| formula | symmetry | functional | remark | energy relative to the P-4m2 order [meV/atom] |
|---|---|---|---|---|
| BAlPSb | Fmm2 | HSE06 hybrid DFT | doubtful: it includes the strain energy of another functional's geometry | -18.92 |